Crystal & Symmetry & Method & Mean Bader charge (Sc) [e] & Mean Bader charge (In) [e] & Mean Bader charge (Ga) [e] \\
\hline
Sc₈InGa₂ & Immm, #71 & r²SCAN & 1.01 & -2.71 & -2.69 \\